Simulation summary

compound  space group  functional  result
ScMn2 intermetallic  Cmcm, #63  DFT-r2SCAN  cell volume per atom 16.7 A^3/atom
Na2UO4  P4/mmm  DFT-HSE06  calculated direct band gap 3.82 eV
bct In (001)/TiAl3-type NbGa3 (112) interface  -  r²SCAN+rVV10  ideal work of separation (W_sep) 1.56 J/m^2; closest atomic contact across the interface 2.93 Å; work function difference (In minus NbGa3) -0.306 eV
manganese telluride Mn3Te4  R-3m, #166  rVV10  volumetric mass density 6.155 g/cm3; average nearest-neighbour interatomic distance 2.785 Å; lattice parameter a 4.003 Å; lattice constant c 39.39 Å; mean distance d_avg of the 6 nearest atoms from the Mn site 2.843 Å